Simulation summary

Boltzmann equation in r²SCAN+rVV10 predicts that ordered GaSb0.75P0.25 (I-42m) has a coherence fraction κ_C/(κ_P + κ_C) at 300 K from r2SCAN BTE calculations of 0.00 %, an anisotropy factor κ_lat(max)/κ_lat(min) at T = 300 K from the BTE with the r2SCAN meta-GGA of 1.19, a 300 K lattice thermal conductivity (LTC) in the lowest-κ direction from r2SCAN Boltzmann transport calculations of 17.64 W m-1 K-1, an average relative linewidth ⟨Γ/ω⟩ at 300 K from the r2SCAN phonon Boltzmann equation of 0.40 % and a mean phonon thermal conductivity κ_ph at 300 K calculated using r2SCAN with van der Waals corrections of 19.9 W m-1 K-1. r2SCAN meta-GGA gives the Zr-Rh-Cu compound Zr4RhCu (I422) a CIE L* of 81, an a* of 2, a b* of 4 and a C* of 4. r2SCAN meta-GGA predicts that the Co-Al compound Co7Al3 (C2/m) has a density of states at the Fermi energy of 0.51 per eV per atom. HSE06 hybrid DFT predicts that SnMnLaBaO6 (Cm) has a size of the largest magnetic moment inside any manganese atomic sphere of 3.34 μB. MACE-MPA-0 (machine-learned potential) predicts that the Sr-Ag-Zn compound Sr2AgZn (Amm2) has a modulus of rigidity (Hill average) of 13.03 GPa, an E_Hill of 32.91 GPa, a VRH Poisson's ratio of 0.263, a longitudinal wave velocity of the polycrystalline aggregate of 2.995 km/s, a transverse elastic wave velocity in the polycrystal of 1.698 km/s and an elastic-constant Debye temperature T_D of 177.0 K. r2SCAN meta-GGA predicts that MgAg5Sb (magnesium silver antimonide) (P4/mmm) has an interband contribution to ε_2 at 0.5 eV of 76, an interband contribution to ε_2 at 0.75 eV of 49, an interband contribution to ε_2 at 1 eV of 27, an interband contribution to ε_2 at 1.25 eV of 21, an interband contribution to ε_2 at 1.5 eV of 17 and an interband contribution to ε_2 at 2 eV of 9.3. r2SCAN meta-GGA predicts that a Ni-for-Co substitution (next to 8 Co) in Co-Ga compound Co3Ga (Fm-3m) (substitution level 1/24) has a substitution energy E_sub of 0.02 eV. r2SCAN meta-GGA gives Ag6GeO4(SO4) (I41/amd) a reflectivity at 450 nm of 21 %, a reflectivity at 550 nm of 19 %, a reflectivity at 633 nm of 19 % and a reflectivity at 650 nm of 19 %. r²SCAN+U gives Sr16V8O31 (strontium vanadium oxide) (P1) a bulk elastic modulus of 124 GPa. r²SCAN+rVV10 with HSE06 band edges gives interstitial H in ordered Mg0.25Cd0.25Zn0.5Te (I-42m) a (+1/−1) CTL above the VBM of 1.04 eV and a (+1/−1) CTL below the CBM of 1.20 eV. MACE-MPA-0 (machine-learned potential) gives the Co-Ni-Cu compound Co3NiCu2 (Amm2) a V/N of 11.3 Å^3/atom. r²SCAN+rVV10 gives InHf4S8 (indium hafnium sulfide) (R-3m) a bulk resistivity times mean free path along the axis where the product is largest of 593 ×10⁻¹⁶ Ω m². HSE06 + spin-orbit coupling gives conduction electrons in β-magnesium pyrovanadate (remark: The electrons are so heavy that they may hop rather than move in bands, which the calculation assumes) a S (300 K, doping 1e+18 cm⁻³) of -729 uV/K, a S (300 K, doping 1e+19 cm⁻³) of -531 uV/K, a S (300 K, doping 1e+20 cm⁻³) of -333 uV/K and a S (300 K, doping 1e+21 cm⁻³) of -137 uV/K. PBEsol+DMFT at 600 K, paramagnetic predicts that K2PdF5 (P4/mmm) (double counting: following, kelvin: 600) has a DMFT bandgap E_g in the PM phase of 0.5 eV, a largest long-lived local moment along one axis in paramagnetic DMFT of 0.85 μB and a largest instantaneous local magnetic moment along one axis from DMFT of 1.16 μB. r2SCAN meta-GGA predicts that Y3GaO (yttrium gallium oxide) (Pnma) has a ρ of 5.56 g/cm³, a cohesion energy of 5.16 eV atom⁻¹ and a DOS at the Fermi level of 0.626 per eV per atom. r²SCAN+rVV10 predicts that InS (P-6m2) has a Pugh ratio (K/G) of 1.79, a longitudinal elastic wave velocity (v_l) of 3.42 km/s, a transverse elastic wave velocity v_t of 1.94 km/s, a mean sound velocity v_m of 2.16 km/s, a Debye temperature θ_D of 216 K and a glass limit of κ_lat of 0.46 W m-1 K-1. r²SCAN+rVV10 predicts that LiAsTe2 (Cc) has an As–Te nearest-neighbor distance of 2.56 Å and a Li–Te nearest-neighbor distance of 2.91 Å. r2SCAN meta-GGA predicts that the Ca-Cu compound Ca5Cu3 (I4/mcm) has a shear elastic modulus of 14.6 GPa, a Young's modulus of 38.2 GPa, a negative ratio of transverse to axial strain of 0.31, a ρ of 3.01 g/cm³, a bulk modulus −V(∂P/∂V) of 32.8 GPa and a universal anisotropy factor A_U of 0.14. evGW0 predicts that Si5As6H2 (I-43m) has a theoretical bandgap energy of 2.48 eV. r2SCAN meta-GGA predicts that the Sc-Ru-Sn compound Sc8RuSn2 (Immm) has a total spin mag. moment incl. SO coupling of 4.72 μB per formula unit. r2SCAN meta-GGA predicts that RhPt2Zn6 (C2/m) has a spectral width of the hyperbolic regime of 0.00 eV and an absorptive part ε_2 of the interband dielectric function averaged from 800 to 2500 nm of 33. DFT (PBEsol) predicts that Na6OTe2 (Fm-3m) has a m_e* of 0.15 m_e. r2SCAN meta-GGA predicts that the Au-Be compound AuBe (P213) has a ħω_p of 5.27 eV, an rms band velocity at the Fermi level of 6.98 ×10⁵ m/s and an electrical resistivity times electron MFP of 13.6 ×10⁻¹⁶ Ω m². r²SCAN+rVV10 predicts that Ba2Zn2As3 (barium zinc arsenide) (C2/m) has a mean phonon frequency ⟨ω⟩ for Ba atoms of 91 cm⁻¹, a mean phonon frequency ⟨ω⟩ for Zn atoms of 125 cm⁻¹ and a mean phonon frequency ⟨ω⟩ for As atoms of 143 cm⁻¹.